First-principles data

r2SCAN predicts that NaSbTeO₆ (P312, trigonal) has a ΔHf of -1.47 eV/atom.
PBE predicts that Ce₂Cd₂Ga₆Sb₉ (P3̄m1, trigonal) has a D_calc of 5.71 g cm⁻³, a ΔE vs. competing phases of 29 meV per atom and a cohesive energy per atom of 2.96 eV/atom.
revPBE gives AuCuSn₂ (P3̄m1, trigonal) a minimum optical phonon frequency ω_min at the Γ point (imaginary modes negative) of 82.12 1/cm.
r2SCAN gives UCoC₂ (P4/nmm, tetragonal) a D_calc of 12.07 g cm⁻³, a ΔE vs. competing phases of 29 meV per atom, a cohesive energy per atom of 6.52 eV/atom and a density of states at the Fermi level of 0.58 per eV per atom.